Calculated properties

HSE06 hybrid DFT predicts that BaSrICl3 (R3m) has a volume of the conventional unit cell (hexagonal axes, 18 atoms) of 643.6 Å³.